Simulation summary

1. Ni21Ga2B6 (Fm-3m): r2SCAN meta-GGA volume of the conventional unit cell 1115 Å³, number of formula units Z 4